Simulation summary

Calculations on strontium copper vanadium oxide (SrCuV$_{2}$O$_{7}$) (Pnma) with r2SCAN shifted to the HSE06 gap yield a refractive index at 589 nm (along a) of 2.07, a refractive index at 589 nm (along b) of 2.06 and a refractive index at 589 nm (along c) of 1.95.
With r2SCAN+rVV10 shifted to the HSE06 gap, we obtain for SrYBr5 (P21/m) a refractive index at 589 nm (at 32° from a) of 1.92, a refractive index at 589 nm (along b) of 1.93 and a refractive index at 589 nm (at 31° from c) of 1.95.
With r2SCAN shifted to the HSE06 gap, we obtain for cesium manganese sulfide (CsMn$_{5}$S$_{8}$) (P1) a refractive index at 589 nm (at 30° from a) of 2.79, a refractive index at 589 nm (nearly perpendicular to the ac plane) of 3.41 and a refractive index at 589 nm (at 25° from c) of 3.57.
With r2SCAN+U+rVV10 shifted to the HSE06 gap, we obtain for cesium cobalt iodide (Cs$_{3}$CoI$_{5}$) (Pnma) a refractive index at 589 nm (along a) of 1.87, a refractive index at 589 nm (along b) of 1.89 and a refractive index at 589 nm (along c) of 1.88.
With r2SCAN shifted to the HSE06 gap, we obtain for CaNiOTe (P21/m) a refractive index at 589 nm (along b) of 3.73, a refractive index at 589 nm (at 26° from a) of 4.61 and a refractive index at 589 nm (at 26° from c) of 3.69.
With r2SCAN+rVV10 shifted to the HSE06 gap, we obtain for Dy$_{3}$Rb$_{3}$TeS$_{8}$ (R$\bar{3}$m) a refractive index at 589 nm (across c) of 2.83 and a refractive index at 589 nm (along c) of 2.41.
With r2SCAN+rVV10 shifted to the HSE06 gap, we obtain for Cs7Cd3Br13 (I4/mcm) a refractive index at 589 nm (across c) of 1.79 and a refractive index at 589 nm (along c) of 1.81.
Calculations on As4S5 (P21/m) with r2SCAN+rVV10 shifted to the HSE06 gap yield a refractive index at 589 nm (along a) of 2.67, a refractive index at 589 nm (along b) of 2.84 and a refractive index at 589 nm (perpendicular to the ab plane) of 2.84.
Calculations on sodium magnesium tin selenide (Na$_{2}$MgSn$_{2}$Se$_{6}$) (C2/m) with r2SCAN+rVV10 shifted to the HSE06 gap yield a refractive index at 589 nm (nearly perpendicular to the ab plane) of 2.70, a refractive index at 589 nm (along b) of 3.17 and a refractive index at 589 nm (at 3° from a) of 3.20.
With r2SCAN shifted to the HSE06 gap, we obtain for EuSbF8 (P21/m) a refractive index at 589 nm (perpendicular to the ab plane) of 1.45, a refractive index at 589 nm (along a) of 1.46 and a refractive index at 589 nm (along b) of 1.49.
With r2SCAN+rVV10 shifted to the HSE06 gap, we obtain for Al$_{2}$MgSe$_{2}$S$_{2}$ (R$\bar{3}$m) a refractive index at 589 nm (across c) of 2.33 and a refractive index at 589 nm (along c) of 2.34.
Calculations on Nd$_{6}$N$_{3}$S$_{4}$Br (Pnma) with r2SCAN shifted to the HSE06 gap yield a refractive index at 589 nm (along a) of 2.64, a refractive index at 589 nm (along b) of 2.62 and a refractive index at 589 nm (along c) of 2.69.
Calculations on erbium chromium sulfide (Er$_{2}$CrS$_{4}$) (Pca2$_{1}$) with r2SCAN shifted to the HSE06 gap yield a refractive index at 589 nm (along a) of 3.44, a refractive index at 589 nm (along b) of 1.95 and a refractive index at 589 nm (along c) of 2.71.
With r2SCAN shifted to the HSE06 gap + SOC, we obtain for Pb$_{3}$P$_{4}$O$_{13}$ (P$\bar{1}$) a refractive index at 589 nm (nearly perpendicular to the ac plane) of 1.88, a refractive index at 589 nm (at 19° from a) of 1.89 and a refractive index at 589 nm (at 34° from c) of 1.90.
Calculations on sodium thulium bismuth selenide (Na$_{3}$Tm$_{2}$BiSe$_{6}$) (C2/m) with r2SCAN+rVV10 shifted to the HSE06 gap yield a refractive index at 589 nm (perpendicular to the ab plane) of 2.64, a refractive index at 589 nm (along b) of 2.87 and a refractive index at 589 nm (along a) of 2.87.
With r2SCAN+U+rVV10 shifted to the HSE06 gap, we obtain for V$_{6}$O$_{5}$F$_{19}$ (P1) a refractive index at 589 nm (at 40° from a) of 1.84, a refractive index at 589 nm (perpendicular to the ab plane) of 1.90 and a refractive index at 589 nm (at 39° from b) of 1.93.